First-principles data

At the SOGGA11 level, Sc2O3 (space group C2/m) (+3.6% shear strain between [001] and [010]) shows a hole mass (harmonic mean over directions) of 2.734 m_e.
At the r2SCAN meta-GGA level, cubic SrTiO3 (space group Pm-3m) (+1.5% shear strain between [001] and [110]) (remark: doubtful) shows a hole mass (harmonic mean over directions) of 1.151 m_e.
According to r2SCAN meta-GGA, Lu2TaNbO8 (space group P-1) has a hole mass (harmonic mean over directions) of 1.778 m_e.
At the r2SCAN meta-GGA level, Li2AgAsI6 (space group R-3) shows a hole mass (harmonic mean over directions) of 0.592 m_e.
At the GLLB-SC level, monoclinic Hf2O8SiTi (space group No. 10) shows a hole mass (harmonic mean over directions) of 2.015 m_e.
At the N12 level, monoclinic Ge2I6V (space group No. 12) shows a hole mass (harmonic mean over directions) of 1.417 m_e and a largest spin moment on one atom of 2.575 μB.
According to DFT (PBEsol), MgZn6S6Se (space group R3m) (+2% biaxial strain in the (0001) plane) has a hole mass (harmonic mean over directions) of 0.426 m_e, an energy relative to the unstrained cell of 6.629 meV/atom and a mean in-plane stress, positive in tension of 2.725 GPa.
At the mBJ level, tetragonal AuLiO4Sr2 (space group No. 123) (biaxially strained by -2% in the (001) plane) shows a hole mass (harmonic mean over directions) of 1.500 m_e.
According to optB88-vdW, orthorhombic ordered Cs2PdTe1.5Se0.5 (space group No. 36) (50% unlike-species pairs, Cm ordering) has a hole mass (harmonic mean over directions) of 1.796 m_e.
At the DFT (PBEsol) level, SnPbTi2O6 (space group I4mm) shows a hole mass (harmonic mean over directions) of 0.551 m_e, a shear modulus (Hill average) of 40.16 GPa, a Young's modulus (Hill average) of 101.8 GPa, a highest zone-centre vibration of the computed cell of 823.0 cm⁻¹, a median energy of the optical transitions of 5.714 eV and an energy of mixing from PbTiO3 and SnTiO3 in the P4mm structure of -1.182 meV/atom.
According to r2SCAN meta-GGA, triclinic ordered Ba0.5Sr0.5AgO4 (space group No. 1) (remark: doubtful) has a hole mass (harmonic mean over directions) of 3.204 m_e.
According to rev-vdW-DF2, SbOBr (space group P4/nmm) (+4.5% biaxial strain in the (001) plane, other dimensions held) has a hole mass (harmonic mean over directions) of 0.987 m_e, an energy relative to the unstrained cell of 40.04 meV/atom and a mean in-plane stress, positive in tension of 6.459 GPa.
At the BEEF-vdW level, cubic CaF6Rb2Zn (space group No. 225) (remark: doubtful) shows a hole mass (harmonic mean over directions) of 2.083 m_e.
According to r2SCAN meta-GGA, In2Ga3P5 (space group Cm) (+1.2% uniaxial strain along [010]) has a hole mass (harmonic mean over directions) of 0.209 m_e, an energy relative to the unstrained cell of 1.150 meV/atom and a uniaxial stress, positive in tension of 1.421 GPa.
At the DFT (PBEsol) level, Ag2Al2SeS3 (space group C2) shows a hole mass (harmonic mean over directions) of 0.556 m_e, a shear modulus (Hill average) of 19.87 GPa, a Young's modulus (Hill average) of 54.48 GPa, a highest zone-centre vibration of the computed cell of 430.9 cm⁻¹, a Poisson's ratio (Hill average) of 0.371 and a longitudinal speed of sound in a polycrystal of 4.745 km/s.
At the DFT (PBEsol) level, orthorhombic Cd4PbSe5 (space group No. 44) (under uniaxial strain of -3% in the [001] direction) (remark: doubtful) shows a hole mass (harmonic mean over directions) of 3.194 m_e.